Computed values

When NiGa5 in #140 is calculated with GGA-PBEsol, the magnetic moment per formula unit is 0.00 μB.

We ran r²SCANh on MgBeGeO4 in #62 and found that its total magnetic moment per formula unit is 0.00 μB.

We ran r²SCAN on RbGaSi2S6 in P1 and found that its total spin moment is 0.00 μB/formula unit.

When LuRh3H4 in #221 is calculated with r²SCAN, the total magnetic moment is 0.00 μB per formula unit.

When CsCo3S4 in #191 is calculated with r²SCAN (remark: the magnetic order is undecided), the magnetic moment is 4.0 μB per formula unit.

We ran GGA-PBEsol on Cr2NbTe6 in #162 (remark: not the ground state) and found that its net magnetic moment is 4.50 μB per formula unit.

When rhombohedral BiFeO3 in #161 is calculated with MS2 (remark: not the ground state), the total magnetic moment is 5.00 μB/formula unit.

When V2MnIr in #216 is calculated with r²SCAN, the magnetic moment is 1.99 μB/formula unit.